Calculated properties

When NpNi2 [R-3m] is calculated with PBEsol, the volume of the conventional unit cell (hexagonal axes) is 248.7 Å³ and the number of atoms in the cell is 18. When Al3Ga2As5 [R3m] is calculated with PBEsol, the volume of the conventional unit cell (hexagonal axes) is 683.3 Å³ and the number of atoms in the cell is 30. We ran HSE06+D3(BJ) on ZrTiVSe6 [Cm] and found that its volume of the conventional unit cell is 390.1 Å³, its number of atoms in the cell is 18 and its volume per atom is 21.67 Å³. We ran PET-OMat-S+D3(BJ) (machine-learned potential) on As2S3 [C2/m] and found that its volume of the conventional unit cell (Z = 4) is 416.0 Å³.